DFT results

Pb4Se3Te in Pmmm; r²SCAN; conventional cell volume 247.0 Å³; number of formula units Z 1; volume per atom 30.87 Å³
ordered Ga0.5Al0.5Bi in I-42d, no. 122; r2SCAN+rVV10; conventional cell volume (16 atoms) 507.8 Å³
Zn2Cu3Ge in R-3m, no. 166; LDA; conventional cell volume (hexagonal axes) 232.0 Å³; number of formula units Z 3; volume per atom 12.89 Å³
In3GaSe2S2 in P3m1; PET-OMat-S+D3(BJ) (machine-learned potential); conventional cell volume (8 atoms) 213.2 Å³
LiAg2SbCl6 in R3; r²SCAN; conventional cell volume (hexagonal axes, Z = 3) 719.7 Å³
Al5GaP3As3 in P31m, no. 157; PBE; conventional cell volume 265.9 Å³; number of formula units Z 1
ScAu2Si2 in I4/mmm, no. 139; HSE06; conventional cell volume (10 atoms) 175.1 Å³; volume per atom 17.51 Å³
orthorhombic holmium orthoaluminate; HSE06; conventional cell volume 200.8 Å³; number of atoms in the cell 20
Li2BeSbH in P3m1; HSE06; conventional cell volume (5 atoms) 80.40 Å³
KTlCl2 in P-3m1, no. 164; PBEsol; conventional cell volume (4 atoms) 123.6 Å³
tetrachlorotitanium (TiCl4) in P2/c, no. 13; vdW-DF-cx; conventional cell volume (Z = 2) 246.6 Å³
rock-salt titanium(III) nitride; PW91; conventional cell volume (Z = 4) 76.65 Å³; volume per atom 9.582 Å³